Computed values

DFT-r2SCAN run on PdTiTeO6 (P-31c) finished: rms displacement at 298 K (O, c) = 0.081 Å, rms displacement at 298 K (O, perpendicular to c) = 0.076 Å
r²SCAN with HSE06 band edges run on Ba3(BO3)As (P63/mmc), O vacancy, in the growth that favours it most (remark: further charges may be stable) finished: formation energy with Fermi level at valence band top (charge +2) = 0.19 eV, formation energy with Fermi level at valence band top (charge +1) = 0.34 eV, formation energy with Fermi level at valence band top (charge 0) = 1.17 eV
PBEsol + SOC run on Pd4Au3In (I4/mmm) finished: resistivity at 300 K = 5.6 μΩ cm
DFT-HSE06 run on cubic gallium phosphide, S atom occupying a P lattice site complexed with a S atom occupying a P lattice site (remark: shallow levels aren't counted) finished: highest stable charge = 2 e